Simulation summary

At the r2SCAN meta-GGA level, Zr₃AuO (Cmcm) shows a volume-specific absorption cross-section σ_abs/V of a small sphere in H₂O (400–700 nm) of 16 μm²/μm³ and a volume-specific absorption cross-section σ_abs/V of a small sphere in H₂O (700–1350 nm) of 4.2 μm²/μm³.
According to r2SCAN meta-GGA, CaNiIn₅ (P4/mmm) has a volume-specific absorption cross-section σ_abs/V of a small sphere in H₂O (400–700 nm) of 12 μm²/μm³ and a volume-specific absorption cross-section σ_abs/V of a small sphere in H₂O (700–1350 nm) of 3.4 μm²/μm³.
According to r2SCAN meta-GGA, Ba₄Pd₂Ag₅ (P2/m) has a volume-specific absorption cross-section σ_abs/V of a small sphere in H₂O (400–700 nm) of 26 μm²/μm³ and a volume-specific absorption cross-section σ_abs/V of a small sphere in H₂O (700–1350 nm) of 8.8 μm²/μm³.
At the r2SCAN meta-GGA level, ThMgGe2 (I4/mmm) shows a volume-specific absorption cross-section σ_abs/V of a small sphere in H₂O (400–700 nm) of 11 μm²/μm³ and a volume-specific absorption cross-section σ_abs/V of a small sphere in H₂O (700–1350 nm) of 4.6 μm²/μm³.
At the r2SCAN meta-GGA level, Sc3Ni6Zn2 (Im-3m) shows a volume-specific absorption cross-section σ_abs/V of a small sphere in H₂O (400–700 nm) of 15 μm²/μm³ and a volume-specific absorption cross-section σ_abs/V of a small sphere in H₂O (700–1350 nm) of 3.6 μm²/μm³.
At the r2SCAN+rVV10 level, LaBi (Fm-3m) shows a volume-specific absorption cross-section σ_abs/V of a small sphere in H₂O (400–700 nm) of 10 μm²/μm³ and a volume-specific absorption cross-section σ_abs/V of a small sphere in H₂O (700–1350 nm) of 4.6 μm²/μm³.
At the r2SCAN meta-GGA level, HfZrRu (I4mm) shows a volume-specific absorption cross-section σ_abs/V of a small sphere in H₂O (400–700 nm) of 9.7 μm²/μm³ and a volume-specific absorption cross-section σ_abs/V of a small sphere in H₂O (700–1350 nm) of 5.8 μm²/μm³.
According to r2SCAN+rVV10, Y₈GeSi₃Te₄ (R-3m) has a volume-specific absorption cross-section σ_abs/V of a small sphere in H₂O (400–700 nm) of 15 μm²/μm³ and a volume-specific absorption cross-section σ_abs/V of a small sphere in H₂O (700–1350 nm) of 5.6 μm²/μm³.
At the r2SCAN meta-GGA level, Mg₆ZnIn₂ (P4₂/mnm) shows a volume-specific absorption cross-section σ_abs/V of a small sphere in H₂O (400–700 nm) of 5.7 μm²/μm³ and a volume-specific absorption cross-section σ_abs/V of a small sphere in H₂O (700–1350 nm) of 1.6 μm²/μm³.
At the r2SCAN meta-GGA level, Cr3Fe2Si2 (R3m) shows a volume-specific absorption cross-section σ_abs/V of a small sphere in H₂O (400–700 nm) of 8.5 μm²/μm³ and a volume-specific absorption cross-section σ_abs/V of a small sphere in H₂O (700–1350 nm) of 2.4 μm²/μm³.
According to r2SCAN meta-GGA, WPt₃ (I4/mmm) has a volume-specific absorption cross-section σ_abs/V of a small sphere in H₂O (400–700 nm) of 6.8 μm²/μm³ and a volume-specific absorption cross-section σ_abs/V of a small sphere in H₂O (700–1350 nm) of 3.6 μm²/μm³.
At the r2SCAN meta-GGA level, NbPdPt₆ (Fmmm) shows a volume-specific absorption cross-section σ_abs/V of a small sphere in H₂O (400–700 nm) of 10 μm²/μm³ and a volume-specific absorption cross-section σ_abs/V of a small sphere in H₂O (700–1350 nm) of 2.6 μm²/μm³.